Simulation summary

LDA predicts that α-MgH2 (space group P42/mnm) (at 1.5 GPa) has a calculated minimum vertical band gap of 4.455 eV.